Q: What does RPA+ on r2SCAN's orbitals give for diffusion of oxygen-site fluorine via oxygen vacancies in monoclinic hafnium oxide (q = +1) (remark: this method missed its lab check)?
A: The migration barrier (within the (1 0 0) plane) is 3.04 eV.

Q: What does r²SCAN give for Sn migration by the vacancy mechanism in InP (zinc-blende, on In's site, paired with a vacancy of In, charge -2) (remark: this method missed its lab check)?
A: The migration barrier (in all three dimensions) is 1.96 eV.

Task: estimate the RPA+ on r2SCAN's orbitals result for diffusion of sulfur-site chlorine via sulfur vacancies in zinc-blende ZnS (q = +3) (remark: The guest and the vacancy have formal charges of one sign, so they may repel, and be kept together only by the definition; this method missed its lab check).
Answer: migration barrier (in all three dimensions) 1.47 eV

Task: estimate the RPA+ on HSE06's orbitals result for La migration by the vacancy mechanism in AlN (wurtzite, on Al's site, paired with a vacancy of Al, charge -3) (remark: this method missed its lab check).
Answer: migration barrier (within the (0 0 1) plane) 3.24 eV

Task: estimate the HSE result for Cl migration by the interstitial mechanism in GaAs (zinc-blende, charge -1) (remark: not checked against measurements).
Answer: migration barrier (in all three dimensions) 0.89 eV

Q: What does r²SCAN give for S migration by the interstitial mechanism in SiC (3C, charge +2) (remark: this method missed its lab check)?
A: The migration barrier (in all three dimensions) is 2.47 eV.

Task: estimate the r2SCAN+rVV10 on a learned potential's paths result for migration of the rubidium interstitial in RbThSe2F (P21/m, monoclinic) (ion charge: 1, path: the easiest).
Answer: migration barrier 0.19 eV

Task: estimate the r²SCAN result for diffusion of tungsten-site gold via tungsten vacancies in tungsten.
Answer: migration barrier (in all three dimensions) 2.00 eV, top of the highest hop in which the guest moves 0.74 eV, activation energy of diffusion 4.77 eV, vacancy formation energy 3.67 eV and solute-vacancy binding energy (positive if they attract) 0.90 eV

Task: estimate the RPA+ on HSE06's orbitals result for migration of the nickel interstitial in rhombohedral lanthanum aluminate (q = +1, unpaired electrons: 1) (remark: this method missed its lab check).
Answer: migration barrier (in all three dimensions) 2.17 eV

Task: estimate the CCSD(T) embedded in RPA+ result for migration of the platinum interstitial in corundum alumina (q = 0) (remark: r2SCAN's barrier changed by +0.32 eV from the smaller supercell to the larger, so it may not be converged in the cell's size; r2SCAN's value in the smaller cell, where this and the later corrections are taken, differs from the larger cell's by 0.31 eV; this method missed its lab check).
Answer: migration barrier (in all three dimensions) 1.23 eV

Q: What does r2SCAN on a learned potential's paths give for O migration by the vacancy mechanism in YAlO3 (Pnma) (charge: -2, path: the easiest)?
A: The migration barrier is 0.60 eV.

Q: What does RPA+ on r2SCAN's orbitals give for Fe migration by the interstitial mechanism in C (diamond-cubic, charge +1, unpaired electrons: 1)?
A: The migration barrier (in all three dimensions) is 1.26 eV.

Q: What does r²SCAN give for Re migration by the vacancy mechanism in Ru (P63/mmc) (hcp, on Ru's site, paired with a vacancy of Ru)?
A: The migration barrier (in all three dimensions) is 2.40 eV, the top of the highest hop in which the guest moves is 2.40 eV, the activation energy of diffusion is 5.27 eV, the vacancy formation energy is 2.89 eV and the solute-vacancy binding energy (positive if they attract) is 0.02 eV.

Q: What does HSE give for migration of the lithium interstitial in α-quartz germanium dioxide (P3121, trigonal) (q = +1)?
A: The migration barrier (along [0 0 1]) is 0.19 eV.

Task: estimate the RPA+ on r2SCAN's orbitals result for migration of the iron interstitial in β-silicon nitride (q = +1, unpaired electrons: 3) (remark: this method missed its lab check).
Answer: migration barrier (along [0 0 1]) 0.53 eV

Task: estimate the r²SCAN result for migration of the nitrogen interstitial in wurtzite beryllium oxide (q = -3) (remark: this method missed its lab check).
Answer: migration barrier (in all three dimensions) 2.94 eV